formula  symmetry  functional  min. direct gap minus E_g (optimally tuned hybrid DFT) [eV]
MgSbF5  C2/c  an optimally tuned hybrid (PBE-based, with a spin-orbit correction)  0.02